Compound; Space group; Functional; Result
SnSi3; P-4m2, no. 115; GGA-PBEsol; unit cell volume (4 atoms) 92.92 Å³
cubic zinc telluride; -; r²SCANh; "volume of the conventional unit cell (Z = 4) 228.6 Å³; volume per atom 28.58 Å³"
LiMoOsAl; F-43m, no. 216; WC; unit cell volume (Z = 4) 220.6 Å³
CaPt2GaPb; P4/nmm; SOGGA; conventional cell volume (Z = 2) 204.1 Å³
ZnNb2Se6; P4_2/mnm, no. 136; SevenNet-0 (machine-learned potential); "conventional cell volume 438.6 Å³; number of atoms in the cell 18"
K4CdAsP; R3m; r²SCAN; "cell volume (hexagonal axes) 782.5 Å³; number of formula units Z 3"
LaRhNiSi2; I-4m2; MACE-MPA-0 (machine-learned potential); "cell volume V 171.6 Å³; number of formula units Z 2"
Y2Fe2Al; Immm, no. 71; r²SCAN; "volume of the conventional unit cell 200.4 Å³; number of formula units Z 2"
Rb2NaLiZn2O4; Cm, no. 8; r²SCAN; "cell volume 301.8 Å³; number of formula units Z 2; volume per atom 15.09 Å³"
Co2IrNiAs2; P-62m, no. 189; GGA-PBE; "unit cell volume (Z = 3) 237.0 Å³; volume per atom 13.17 Å³"
Sc4P3Se; Pm-3m, no. 221; r²SCAN; "volume of the conventional unit cell 152.7 Å³; number of atoms in the cell 8"
Na2Fe2MoO5; P2_1, no. 4; r²SCAN+U; "conventional cell volume 220.8 Å³; number of atoms in the cell 20"
Cs3AgTe; P6_3/m, no. 176; GGA-PBEsol; unit cell volume (10 atoms) 463.5 Å³
NbCo5; Cmmm, no. 65; GGA-PBEsol; "unit cell volume (12 atoms) 135.2 Å³; volume per atom 11.27 Å³"
RuRh4Ga5; P4/mmm, no. 123; optB88-vdW; "unit-cell volume 141.5 Å³; number of atoms in the cell 10; volume per atom 14.15 Å³"
CaMg4Sc; R3m, no. 160; PBE+U; "unit-cell volume (hexagonal axes) 462.6 Å³; number of atoms in the cell 18"